Simulation summary

monoclinic Y₂SiO₅ (101̄) contacted by tetragonal TiAlN₂ (001) [rock salt (100)] by r2SCAN+rVV10 with HSE06 band edges (remark: this method failed a lab check: a barrier's change between two metals on one substrate) => electron Schottky barrier 1.92 eV, hole Schottky barrier 4.64 eV
orthorhombic HfGeTe₄ (010) contacted by C11b TaNi₂ (110) by r2SCAN+rVV10 with HSE06 band edges (remark: this method failed a lab check: a barrier's change between two metals on one substrate) => electron Schottky barrier 0.33 eV, hole Schottky barrier 0.33 eV
cubic Rb₂PbCl₆ (110) contacted by face-centered cubic Au (110) by r2SCAN+rVV10 with HSE06 band edges (remark: this method failed a lab check: a barrier's change between two metals on one substrate) => electron Schottky barrier -0.000786 eV, hole Schottky barrier 2.28 eV
amorphous B1O1.09N0.27 on monolayer MoS2 by r2SCAN with hybrid band edges (remark: a learned potential made the glass; this method failed its lab check) => band offset CBM(B₁O₁.₀₉N₀.₂₇) − CBM(MoS₂) 3.092 eV, band offset VBM(MoS₂) − VBM(B₁O₁.₀₉N₀.₂₇) 3.188 eV
a-Si₀.₇Ga₀.₃O₁.₁₃N₀.₄₈ on top of 4H-SiC by r2SCAN with hybrid band edges (remark: a learned potential made the glass; this method failed a lab check: barrier for electrons) => band offset CBM(Si₀.₇Ga₀.₃O₁.₁₃N₀.₄₈) − CBM(4H-SiC) 1.204 eV
Re (0001)/BiOCl (001) by r2SCAN+rVV10 with HSE06 band edges => electron Schottky barrier -0.03 eV
cubic K₂PtCl₆ (111) contacted by tetragonal NbP (101) by r2SCAN+rVV10 with HSE06 band edges (remark: this method failed a lab check: a barrier's change between two metals on one substrate) => electron Schottky barrier 0.748 eV, hole Schottky barrier 2.18 eV
monolayer GeS on Mo(111) by r2SCAN+rVV10 with HSE06 band edges (remark: the sheet didn't stay whole; this method failed a lab check: a barrier's change between two contacts, against spectra) => electron Schottky barrier 1.342 eV, hole Schottky barrier 1.058 eV
monoclinic V₂O₅ (001) contacted by Fe2P-type Pd₂Si (101̄0) by r2SCAN+rVV10 with HSE06 band edges (remark: this method failed a lab check: a barrier's change between two metals on one substrate) => electron Schottky barrier 0.300 eV, hole Schottky barrier 2.53 eV
Ta contact on AlP (001) by r2SCAN with HSE06 band edges (remark: this method failed a lab check: a barrier's change between two contacts on one III–V crystal; this method failed a lab check: a barrier's change between two nitrides or other such compounds on Si or Ge) => electron Schottky barrier 0.728 eV, hole Schottky barrier 1.53 eV
triclinic HfZrO₄ (001) [baddeleyite (001)] contacted by tetragonal MoSi₂ (001), fit 2 by r2SCAN+rVV10 with HSE06 band edges (remark: this method failed a lab check: a barrier's change between two metals on one substrate) => electron Schottky barrier 0.963 eV, hole Schottky barrier 4.41 eV
Os contact on AlN (0001̄) by r2SCAN with HSE06 band edges (remark: this method failed its lab check) => electron Schottky barrier 2.97 eV, hole Schottky barrier 2.64 eV